According to HSE06+D3, KSb5S8 (space group Pc) has a cell volume of 1350 Å³ and a number of atoms in the cell of 56.

At the DFT (PBEsol) level, Sr2SO5 (space group C2) shows a cell volume (Z = 2) of 243.1 Å³.